First-principles data

compound  space group  method  lowest optical phonon at the zone centre (negative if imaginary) [cm⁻¹]
CuGePTe  R3m  r2SCAN  54.72